DFT results

With r²SCAN, we obtain for ScTiGe4 (Amm2, orthorhombic) a 11 component of the elastic stiffness tensor in Voigt notation of 218 GPa, a 12 component of the elastic stiffness tensor in Voigt notation of 74.4 GPa, a 13 component of the elastic stiffness tensor in Voigt notation of 54.8 GPa, a 22 component of the elastic stiffness tensor in Voigt notation of 183 GPa, a 23 component of the elastic stiffness tensor in Voigt notation of 59.9 GPa and a 33 component of the elastic stiffness tensor in Voigt notation of 134 GPa.

Calculations on Mg5PdAg2 (Pbam, orthorhombic) with r²SCAN yield a 44 component of the elastic stiffness tensor in Voigt notation of 41.2 GPa, a 55 component of the elastic stiffness tensor in Voigt notation of 31.5 GPa and a 66 component of the elastic stiffness tensor in Voigt notation of 3.0 GPa.

Calculations on Y3Zn2In4 (C2/m) with r²SCAN yield a 46 component of the elastic stiffness tensor in Voigt notation of 2.5 GPa.

Calculations on Y4SbAs2Te (P2/m, monoclinic) with r2SCAN+rVV10 yield a 46 component of the elastic stiffness tensor in Voigt notation of 20.7 GPa.

Calculations on Sr6Cr2RuO12 (P-1, triclinic) with r2SCAN+U yield a 11 component of the elastic stiffness tensor in Voigt notation of 245 GPa, a 12 component of the elastic stiffness tensor in Voigt notation of 79.9 GPa, a 13 component of the elastic stiffness tensor in Voigt notation of 82.0 GPa, a 22 component of the elastic stiffness tensor in Voigt notation of 242 GPa, a 23 component of the elastic stiffness tensor in Voigt notation of 86.8 GPa and a 33 component of the elastic stiffness tensor in Voigt notation of 239 GPa.

With r2SCAN+U, we obtain for Zn2FeRh3O8 (R-3m) a 11 component of the elastic stiffness tensor in Voigt notation of 302 GPa, a 12 component of the elastic stiffness tensor in Voigt notation of 169 GPa, a 13 component of the elastic stiffness tensor in Voigt notation of 148 GPa, a 33 component of the elastic stiffness tensor in Voigt notation of 248 GPa, a 44 component of the elastic stiffness tensor in Voigt notation of 53.4 GPa and a 14 component of the elastic stiffness tensor in Voigt notation of 5.8 GPa.

With r²SCAN, we obtain for NiSi3P4 (I-42m, tetragonal) a 11 component of the elastic stiffness tensor in Voigt notation of 183 GPa, a 12 component of the elastic stiffness tensor in Voigt notation of 81.6 GPa, a 13 component of the elastic stiffness tensor in Voigt notation of 82.6 GPa, a 33 component of the elastic stiffness tensor in Voigt notation of 186 GPa, a 44 component of the elastic stiffness tensor in Voigt notation of 87.9 GPa and a 66 component of the elastic stiffness tensor in Voigt notation of 87.1 GPa.

Calculations on AgBiO2 (P21/m, monoclinic) with r2SCAN+rVV10 yield a 46 component of the elastic stiffness tensor in Voigt notation of -12.7 GPa.

Calculations on Hf8C2N3 (C2/m, monoclinic) with r²SCAN yield a 44 component of the elastic stiffness tensor in Voigt notation of 102 GPa, a 55 component of the elastic stiffness tensor in Voigt notation of 116 GPa, a 66 component of the elastic stiffness tensor in Voigt notation of 105 GPa, a 15 component of the elastic stiffness tensor in Voigt notation of 12.3 GPa, a 25 component of the elastic stiffness tensor in Voigt notation of 7.0 GPa and a 35 component of the elastic stiffness tensor in Voigt notation of -0.4 GPa.

With r2SCAN+rVV10 and r2SCAN, we obtain for Mg2CdTeSe2 (Cmc21, orthorhombic) a 44 component of the elastic stiffness tensor in Voigt notation of 12.9 GPa, a 55 component of the elastic stiffness tensor in Voigt notation of 12.8 GPa and a 66 component of the elastic stiffness tensor in Voigt notation of 14.5 GPa.

With r²SCAN, we obtain for Mn2RhSe4 (C2/m) a 46 component of the elastic stiffness tensor in Voigt notation of -10.7 GPa.

Calculations on Mn2Fe5 (P-1, triclinic) with r²SCAN yield a 11 component of the elastic stiffness tensor in Voigt notation of 214 GPa, a 12 component of the elastic stiffness tensor in Voigt notation of 67.3 GPa, a 13 component of the elastic stiffness tensor in Voigt notation of 77.5 GPa, a 22 component of the elastic stiffness tensor in Voigt notation of 183 GPa, a 23 component of the elastic stiffness tensor in Voigt notation of 112 GPa and a 33 component of the elastic stiffness tensor in Voigt notation of 194 GPa.

Calculations on CaYCuTe2S (Cmcm, orthorhombic) with r²SCAN yield a 44 component of the elastic stiffness tensor in Voigt notation of 25.2 GPa, a 55 component of the elastic stiffness tensor in Voigt notation of 24.8 GPa and a 66 component of the elastic stiffness tensor in Voigt notation of 36.4 GPa.

With r²SCAN, we obtain for K2SrP4O12 (I-4) a 11 component of the elastic stiffness tensor in Voigt notation of 66.7 GPa, a 12 component of the elastic stiffness tensor in Voigt notation of 5.0 GPa, a 13 component of the elastic stiffness tensor in Voigt notation of 12.5 GPa, a 33 component of the elastic stiffness tensor in Voigt notation of 64.9 GPa, a 44 component of the elastic stiffness tensor in Voigt notation of 21.4 GPa and a 66 component of the elastic stiffness tensor in Voigt notation of 20.2 GPa.

With r²SCAN, we obtain for ZnSn2O5 (Cmcm, orthorhombic) a 11 component of the elastic stiffness tensor in Voigt notation of 253 GPa, a 12 component of the elastic stiffness tensor in Voigt notation of 124 GPa, a 13 component of the elastic stiffness tensor in Voigt notation of 103 GPa, a 22 component of the elastic stiffness tensor in Voigt notation of 275 GPa, a 23 component of the elastic stiffness tensor in Voigt notation of 99.8 GPa and a 33 component of the elastic stiffness tensor in Voigt notation of 259 GPa.

Calculations on Mg2HfVO6 (P1) with r2SCAN+U yield a 24 component of the elastic stiffness tensor in Voigt notation of -3.6 GPa, a 25 component of the elastic stiffness tensor in Voigt notation of 10.1 GPa, a 26 component of the elastic stiffness tensor in Voigt notation of -4.5 GPa, a 34 component of the elastic stiffness tensor in Voigt notation of 0.2 GPa, a 35 component of the elastic stiffness tensor in Voigt notation of -5.7 GPa and a 36 component of the elastic stiffness tensor in Voigt notation of -0.3 GPa.

Calculations on LiBa4Sb3O12 (Im-3m, cubic) with r²SCAN yield a 11 component of the elastic stiffness tensor in Voigt notation of 208 GPa, a 12 component of the elastic stiffness tensor in Voigt notation of 73.8 GPa and a 44 component of the elastic stiffness tensor in Voigt notation of 88.8 GPa.

With r2SCAN+rVV10, we obtain for Cs2SnSe3 (C2/m, monoclinic) a 11 component of the elastic stiffness tensor in Voigt notation of 23.2 GPa, a 12 component of the elastic stiffness tensor in Voigt notation of 3.6 GPa, a 13 component of the elastic stiffness tensor in Voigt notation of 12.0 GPa, a 22 component of the elastic stiffness tensor in Voigt notation of 35.9 GPa, a 23 component of the elastic stiffness tensor in Voigt notation of 6.2 GPa and a 33 component of the elastic stiffness tensor in Voigt notation of 36.1 GPa.

With r2SCAN+rVV10, we obtain for Ba2BiAlTe5 (Cmc21) a 11 component of the elastic stiffness tensor in Voigt notation of 68.0 GPa, a 12 component of the elastic stiffness tensor in Voigt notation of 20.4 GPa, a 13 component of the elastic stiffness tensor in Voigt notation of 28.1 GPa, a 22 component of the elastic stiffness tensor in Voigt notation of 41.2 GPa, a 23 component of the elastic stiffness tensor in Voigt notation of 27.1 GPa and a 33 component of the elastic stiffness tensor in Voigt notation of 41.7 GPa.

Calculations on Mg8Ir2Pd (Immm, orthorhombic) with r²SCAN yield a 11 component of the elastic stiffness tensor in Voigt notation of 130 GPa, a 12 component of the elastic stiffness tensor in Voigt notation of 71.4 GPa, a 13 component of the elastic stiffness tensor in Voigt notation of 55.6 GPa, a 22 component of the elastic stiffness tensor in Voigt notation of 80.1 GPa, a 23 component of the elastic stiffness tensor in Voigt notation of 76.7 GPa and a 33 component of the elastic stiffness tensor in Voigt notation of 100 GPa.

With r2SCAN+rVV10, we obtain for BaAl2S4 (I422) a 11 component of the elastic stiffness tensor in Voigt notation of 62.9 GPa, a 12 component of the elastic stiffness tensor in Voigt notation of 20.3 GPa, a 13 component of the elastic stiffness tensor in Voigt notation of 20.4 GPa, a 33 component of the elastic stiffness tensor in Voigt notation of 114 GPa, a 44 component of the elastic stiffness tensor in Voigt notation of 23.6 GPa and a 66 component of the elastic stiffness tensor in Voigt notation of 15.0 GPa.

Calculations on ScCuSi (Pnma, orthorhombic) with r²SCAN yield a 44 component of the elastic stiffness tensor in Voigt notation of 96.3 GPa, a 55 component of the elastic stiffness tensor in Voigt notation of 67.4 GPa and a 66 component of the elastic stiffness tensor in Voigt notation of 72.5 GPa.

With r²SCAN, we obtain for Hf2W2C3 (C2/m) a 11 component of the elastic stiffness tensor in Voigt notation of 333 GPa, a 12 component of the elastic stiffness tensor in Voigt notation of 129 GPa, a 13 component of the elastic stiffness tensor in Voigt notation of 239 GPa, a 22 component of the elastic stiffness tensor in Voigt notation of 442 GPa, a 23 component of the elastic stiffness tensor in Voigt notation of 122 GPa and a 33 component of the elastic stiffness tensor in Voigt notation of 487 GPa.

Calculations on CaLa2HfAs4 (P2/m, monoclinic) with r2SCAN+rVV10 yield a 44 component of the elastic stiffness tensor in Voigt notation of 61.7 GPa, a 55 component of the elastic stiffness tensor in Voigt notation of 61.3 GPa, a 66 component of the elastic stiffness tensor in Voigt notation of 49.4 GPa, a 15 component of the elastic stiffness tensor in Voigt notation of -21.3 GPa, a 25 component of the elastic stiffness tensor in Voigt notation of 20.5 GPa and a 35 component of the elastic stiffness tensor in Voigt notation of -2.8 GPa.

With r²SCAN, we obtain for SrTiSi2O7 (C2, monoclinic) a 44 component of the elastic stiffness tensor in Voigt notation of 101 GPa, a 55 component of the elastic stiffness tensor in Voigt notation of 94.3 GPa, a 66 component of the elastic stiffness tensor in Voigt notation of 59.9 GPa, a 15 component of the elastic stiffness tensor in Voigt notation of -2.2 GPa, a 25 component of the elastic stiffness tensor in Voigt notation of 38.7 GPa and a 35 component of the elastic stiffness tensor in Voigt notation of 11.6 GPa.

With r²SCAN, we obtain for CaCuSi2 (P21/m, monoclinic) a 46 component of the elastic stiffness tensor in Voigt notation of 5.8 GPa.

With r2SCAN+rVV10, we obtain for Ag3BiSe3 (R-3, rhombohedral) a 11 component of the elastic stiffness tensor in Voigt notation of 51.5 GPa, a 12 component of the elastic stiffness tensor in Voigt notation of 27.7 GPa, a 13 component of the elastic stiffness tensor in Voigt notation of 28.1 GPa, a 33 component of the elastic stiffness tensor in Voigt notation of 73.9 GPa, a 44 component of the elastic stiffness tensor in Voigt notation of 27.4 GPa and a 14 component of the elastic stiffness tensor in Voigt notation of 1.3 GPa.

With r²SCAN, we obtain for manganese(II) nitride (R-3c, rhombohedral) a 11 component of the elastic stiffness tensor in Voigt notation of 180 GPa, a 12 component of the elastic stiffness tensor in Voigt notation of 54.7 GPa, a 13 component of the elastic stiffness tensor in Voigt notation of 67.8 GPa, a 33 component of the elastic stiffness tensor in Voigt notation of 237 GPa, a 44 component of the elastic stiffness tensor in Voigt notation of 75.1 GPa and a 14 component of the elastic stiffness tensor in Voigt notation of 2.4 GPa.

Calculations on La5S7 (C2/m, monoclinic) with r2SCAN+rVV10 yield a 44 component of the elastic stiffness tensor in Voigt notation of 21.1 GPa, a 55 component of the elastic stiffness tensor in Voigt notation of 31.9 GPa, a 66 component of the elastic stiffness tensor in Voigt notation of 44.0 GPa, a 15 component of the elastic stiffness tensor in Voigt notation of -6.1 GPa, a 25 component of the elastic stiffness tensor in Voigt notation of -2.6 GPa and a 35 component of the elastic stiffness tensor in Voigt notation of -1.2 GPa.

Calculations on NdCoGe2 (Cmcm, orthorhombic) with r²SCAN yield a 44 component of the elastic stiffness tensor in Voigt notation of 63.8 GPa, a 55 component of the elastic stiffness tensor in Voigt notation of 48.6 GPa and a 66 component of the elastic stiffness tensor in Voigt notation of 57.9 GPa.

Calculations on Fe3Al4 (I4/mmm, tetragonal) with r²SCAN yield a 11 component of the elastic stiffness tensor in Voigt notation of 224 GPa, a 12 component of the elastic stiffness tensor in Voigt notation of 99.8 GPa, a 13 component of the elastic stiffness tensor in Voigt notation of 107 GPa, a 33 component of the elastic stiffness tensor in Voigt notation of 192 GPa, a 44 component of the elastic stiffness tensor in Voigt notation of 144 GPa and a 66 component of the elastic stiffness tensor in Voigt notation of 117 GPa.